Computed values

We ran r2SCAN+rVV10 on Cs3NaNp2Te6 [C2/m] and found that its average Bader volume of Cs is 40.5 Å³, its average Bader volume of Na is 10.6 Å³, its average Bader volume of Np is 22.7 Å³ and its average Bader volume of Te is 50.6 Å³.

We ran r2SCAN+rVV10 on MgBiCsTe3 [No. 11] and found that its average Bader volume of Cs is 40.2 Å³, its average Bader volume of Bi is 26.9 Å³, its average Bader volume of Mg is 7.3 Å³ and its average Bader volume of Te is 51.5 Å³.

We ran DFT (r2SCAN) on cesium hydrogen sulfate [No. 11] and found that its average Bader volume of Cs is 36.0 Å³, its average Bader volume of H is 1.1 Å³, its average Bader volume of S is 3.7 Å³ and its average Bader volume of O is 17.7 Å³.

We ran DFT (r2SCAN) on PtVHf2 [No. 123] and found that its average Bader volume of Hf is 15.7 Å³, its average Bader volume of V is 16.3 Å³ and its average Bader volume of Pt is 24.6 Å³.